Computed values

Sc11Rh4Ga9 [Cmmm] by DFT-r2SCAN -> bare plasma frequency ωpl 3.12 eV, RMS Fermi velocity 3.64 ×10⁵ m/s, λ × ρ0 23.1 ×10⁻¹⁶ Ω m², plasma frequency along the direction where it is lowest 1.50 eV, ħω_p (max) 4.79 eV, best-axis ρλ 11.6 ×10⁻¹⁶ Ω m²
LaCuOS [P4/nmm], hole carriers by HSE06+SOC -> thermopower S with 1e+18 carriers/cm³ at 900 K 729 μV/K, thermopower S with 1e+19 carriers/cm³ at 900 K 530 μV/K, thermopower S with 1e+20 carriers/cm³ at 900 K 334 μV/K, thermopower S with 1e+21 carriers/cm³ at 900 K 149 μV/K
HgMnF6 [R-3] by r2SCAN+U -> convex hull distance ΔE_hull 0.0 meV atom⁻¹, density 5.78 g/cm³, formation energy per atom including spin-orbit coupling -2.198 eV per atom
TeO2 [P-1], hole carriers by r2SCAN+SOC -> maximum PF/τ at room temperature 17 ×10¹⁰ W/(m K² s), maximum PF/τ at 600 K 20 ×10¹⁰ W/(m K² s), maximum PF/τ at 900 K 19 ×10¹⁰ W/(m K² s)
TiPd [P4/mmm] by DFT-r2SCAN -> magnetic moment per atom 0.00 μB per atom
Sc3MoMn8 [P1] by DFT-r2SCAN -> C24 -4.3 GPa, C25 -3.0 GPa, C26 -3.6 GPa, C34 1.9 GPa, C35 3.8 GPa, C36 1.7 GPa
C4H4MnN8O2 [P21/c] by r2SCAN+rVV10 -> phonon contribution to the Helmholtz free energy (T = 50 K) 163 meV atom⁻¹, phonon contribution to the Helmholtz free energy (T = 100 K) 162 meV atom⁻¹, phonon contribution to the Helmholtz free energy (T = 200 K) 154 meV atom⁻¹, phonon contribution to the Helmholtz free energy (T = 298 K) 142 meV atom⁻¹, phonon contribution to the Helmholtz free energy (T = 600 K) 81 meV atom⁻¹, phonon contribution to the Helmholtz free energy (T = 1000 K) -42 meV atom⁻¹
Sm3MnGaS7 [P63], at 600 K by DFT-r2SCAN -> frequency ω at which the normalized cumulative κL reaches 50% 35 cm-1, frequency ω at which the normalized cumulative κL reaches 90% 74 cm-1
Ca6Ni2Sn [Immm] by DFT-r2SCAN -> free-carrier plasma energy without interband screening 1.92 eV, minimum Drude plasma frequency over polarization directions 1.44 eV, energy of the lowest plasmon mode 10.51 eV, plasmonic FOM (−Re ε/Im ε) at 633 nm 0.08, absorptance averaged over the solar spectrum in the opaque limit 47 %, daylight transmittance of a 10 nm film 33 %
KLi4NbO5 [P-1], substitutional N impurity at the O site (NO), site 2i at 0.42 0.71 0.87, in the growth that favours it most by r2SCAN with HSE06 band edges (remark: further charges may be stable) -> E_form at the VBM (q = +1) 0.83 eV, E_form at the VBM (q = 0) 2.17 eV, E_form at the VBM (q = -1) 4.12 eV
ZnFe2(SeO3)4 [Pc] by r2SCAN+U -> Bader volume averaged over Zn sites 10.7 Å3, Bader volume averaged over Fe sites 7.7 Å3, Bader volume averaged over Se sites 15.4 Å3, Bader volume averaged over O sites 14.9 Å3
KNbOBr4 [C2] by r2SCAN+rVV10 -> magnitude of e²qQ/h at the Nb site 112 MHz, highest NQR transition frequency for Nb 18.7 MHz, principal EFG component Vzz at the O site -1.89 ×10²¹ V/m², EFG asymmetry parameter η at the O site 0.31, magnitude of e²qQ/h at the O site 1.17 MHz, highest NQR transition frequency for O 0.345 MHz
KYW2O8 [C2/c] by DFT-r2SCAN -> convex hull distance ΔE_hull 0.0 meV atom⁻¹, cohesive energy of the solid 6.42 eV per atom, density 6.56 g/cm³, formation energy per atom including spin-orbit coupling -2.770 eV per atom; vs measured: density = 6.5 g/cm³ (single crystal)
ZrRh3B(100) surface [Pm-3m], terminated by Rh2B over ZrRh by DFT-r2SCAN -> work function φ 5.44 eV
RbNa2SbBr6 [R3] by r2SCAN+rVV10 shifted to the HSE06 gap -> direct absorption onset at α = 1 μm⁻¹ 4.00 eV, theoretical absorption onset relative to the band gap 0.03 eV, direct absorption onset at α = 10 μm⁻¹ 4.00 eV, absorption coefficient at 589 nm from direct transitions 0.00 per μm, η_max of an ideal 0.5 μm thick solar cell (direct transitions only) 0.0 %
Ba3GeO5(101) surface [P4/ncc], terminated by half a layer of O over O, O, Ba2O, O, Ba2Ge2, O, Ba2O, O, O, 2 O and O, from the bulk band edges by DFT-HSE06 -> surface ionization energy 5.10 eV
Y3Zn8Ga3 [Immm] by DFT-r2SCAN -> g(EF) 0.35 per eV per atom
Sr3InAlSn2 [Imm2] by DFT-r2SCAN -> Fermi-level DOS including spin-orbit effects 0.28 per eV per atom
zinc-blende ZnSe [F-43m], +1% uniaxial strain along [110], other dimensions held by DFT-HSE06 -> theoretical min. direct gap 2.366 eV; vs measured: unstrained ZnSe (F-43m): band gap = 2.71 eV (direct)
purpurite (MnPO4) by GW (G₀W₀@r2SCAN) -> theoretical Eg (direct) 3.01 eV, theoretical electronic band gap Eg with SOC included 3.02 eV, quasiparticle renormalization factor Z at the VBM 0.69, quasiparticle renormalization factor Z at the CBM 0.68
Tl3PaF8 [Pm-3m] by r2SCAN+SOC -> SOC-induced split-off energy of the valence band 0.010 eV, spin-splitting energy ΔE (VB) 0.00 meV, linear spin-splitting coefficient for holes 0.00 eV Å, conduction-band spin splitting 0.00 meV, conduction band spin splitting parameter αc 0.00 eV Å
Mo5C2 [C2/c] by DFT-PBEsol -> volume per atom 12.7 Å³/atom
In4Se3S [Pm], 2D slab, 1 layer by r2SCAN+D3(BJ) -> cleavage energy 0.26 J/m²
C20H36N4O4P2S4 [P-1] by r2SCAN+rVV10 shifted to the HSE06 gap -> direct absorption onset at α = 1 μm⁻¹ 3.58 eV, theoretical absorption onset relative to the band gap 0.17 eV, direct absorption onset at α = 10 μm⁻¹ 3.58 eV, absorption coefficient at 589 nm from direct transitions 0.00 per μm, η_max of an ideal 0.5 μm thick solar cell (direct transitions only) 0.9 %